* rhombohedral SrBiFeTiO6(11-20) (space group #146): DFT-r2SCAN (remark: with the H2O split) adsorption energy of H2O on a metal or metalloid ion -2.25 eV
* monoclinic K2Cd3Br8 (space group #12): r²SCAN+rVV10 hole mass (along b) 3.5 m_e, hole mass (along c) 4.7 m_e
* HfSe3 (space group P21/m): HSE06+SOC undoped Seebeck coefficient (best conducting, 600 K) -736 μV/K, undoped Seebeck coefficient (best conducting, 900 K) -572 μV/K, undoped Seebeck coefficient (second, 600 K) 761 μV/K, undoped Seebeck coefficient (second, 900 K) 559 μV/K, undoped Seebeck coefficient (third, 600 K) 55 μV/K, undoped Seebeck coefficient (third, 900 K) 115 μV/K
* C (space group Fd-3m), Al on C's site next to O on C's site: DFT-HSE06 net spin moment (charge +1) 0 μB, net spin moment (charge 0) 1 μB, net spin moment (charge -1) 0 μB, net spin moment (charge -2) 1 μB
* BaBi6O4(PO4)4 (space group P-1): DFT-r2SCAN strongest infrared line 1030 cm-1, strongest infrared line's intensity 4767 km/mol, total infrared intensity 30933 km/mol, highest polar longitudinal frequency 1115 cm-1
* monoclinic La2Zr2O7 (space group #12): DFT-r2SCAN elastic constant (C46) 19.4 GPa
* monoclinic LaCuS2 (space group #14), electron carriers: HSE06+SOC highest power factor over relaxation time (300 K) 5.9 ×10¹⁰ W/(m K² s), highest power factor over relaxation time (600 K) 19 ×10¹⁰ W/(m K² s), highest power factor over relaxation time (900 K) 32 ×10¹⁰ W/(m K² s)
* orthorhombic Lu3B5O12 (space group #53), boron vacancy defect, Wyckoff position 8i (0.2, 0.47, 0.85): r²SCAN with HSE06 band edges (remark: further charges may be stable) transition level above valence band (+2/+1) 0.54 eV, transition level below conduction band (+2/+1) 6.63 eV, transition level above valence band (+1/-1) 1.43 eV, transition level below conduction band (+1/-1) 5.74 eV, transition level above valence band (-1/-2) 2.07 eV, transition level below conduction band (-1/-2) 5.10 eV
* Cu6TaNbSe8 (space group F-43m): DFT-r2SCAN lattice constant a 11.33 Å
* K2Sn2O5 (space group C2/m): B3LYP calculated band gap 3.18 eV
* triclinic Ca2AlCrF10 (space group #2), under an applied pressure of 6 GPa: OFR2 largest spin moment on one atom 2.792 μB
* tetragonal Zr5VRu4 (space group #123): DFT-r2SCAN largest spin moment within a sphere 2.42 μB
* Ca3Al2Si3 (space group Cmcm): DFT-r2SCAN shear modulus 34.4 GPa, Young's modulus 84.1 GPa, Poisson ratio 0.22, density 2.36 g/cm³, hydrostatic bulk modulus 49.5 GPa, universal anisotropy index 0.35
* AgPdBr3 (space group P-1): r²SCAN+SOC r2SCAN gap with the coupling 1.20 eV
* triclinic Co2Ni3Pt5Cu6 (space group #1): DFT (LDA) (remark: doubtful: it includes the strain energy of another functional's geometry) energy of formation 0.05 eV per atom
* orthorhombic MgIrSb (space group #62): DFT-r2SCAN interband ε2 (3 eV) 11, interband ε2 (5 eV) 8.1
* tetragonal YbBi2O4I (space group #123), at 600 kelvin: DFT-r2SCAN median speed (heat carriers along the worst direction) 1.5 km/s, median lifetime (heat carriers along the worst direction) 21 ps
* monoclinic SrNiRuO6(0 0 1) (space group #5), half a layer of Sr termination above 3 O: r²SCAN+U moment within spheres of topmost atoms (Ru) 0.90 μB
* orthorhombic Hf3BN2 (space group #71): DFT-r2SCAN lowest optical phonon at the zone centre (negative if imaginary) 122.1 cm⁻¹
* LaYO3(110)/SrMg2As2(0001) interface: r²SCAN+rVV10 with HSE06 band edges valence offset (film less substrate) -2.71 eV, conduction offset (film less substrate) 1.79 eV
* CsRbZn2P2 (space group P-3m1), (11-20) surface, 10.2 Å film: DFT (LDA) surface ionization energy 3.51 eV
* monoclinic Al39AsP40 (space group #8): DFT-r2SCAN bulk modulus 88 GPa
* ScHfZr2 (space group Pnma), (001) surface, 6.4 Å film: r²SCAN+SOC (remark: doubtful: it includes the strain energy of another functional's geometry) surface energy 1.83 J/m²
* C2H3N3S (space group P21/c): r²SCAN+rVV10 hole mass (along b) 9.8 m_e, hole mass (at 4° from c) 24 m_e, hole mass (at 4° from the normal to the bc plane) 44 m_e